La21Fe8Sn7C12 in Fm-3m by r2SCAN meta-GGA (remark: metallic, and in good metals electrons carry most of the heat) => bulk over shear modulus 1.55, longitudinal sound speed 4.29 km/s, transverse sound speed 2.53 km/s, mean sound speed 2.80 km/s, Debye temperature 291 K, minimum lattice thermal conductivity 0.63 W/(m K)